DFT results

1. Pt2Be (space group I4/mcm, No. 140): DFT-PBE total magnetic moment 0.00 μB per formula unit